r²SCAN run on 3C-SiC (space group F-43m), B on C's site next to N on C's site finished: ΔE relative to the closest pair (lowest found, q = 0, d = 4.36 Å) = 0.19 eV
r²SCAN run on boron nitride (space group F-43m), Be substituting for B paired with Be substituting for B finished: ΔE relative to the closest pair (lowest found, q = -2, d = 3.61 Å) = -0.25 eV
r²SCAN run on hexagonal lanthanum(III) oxide, O monovacancy paired with Hf substituting for La finished: ΔE relative to the closest pair (lowest found, q = +3, d = 3.68 Å) = 0.76 eV, ΔE relative to the closest pair (lowest found, q = +3, d = 4.59 Å) = 0.78 eV, ΔE relative to the closest pair (lowest found, q = +3, d = 4.64 Å) = 0.97 eV, ΔE relative to the closest pair (lowest found, q = +3, d = 5.39 Å) = 0.64 eV